First-principles data

Ba2 Ir1 O5 (Pnma) by r²SCAN -> relative change in cell parameter a (%) for a relative volume change of 1% 0.44, per cent change in b-axis length for a unit-cell volume change of 1 per cent 0.24, per cent change in c-axis length for a unit-cell volume change of 1 per cent 0.32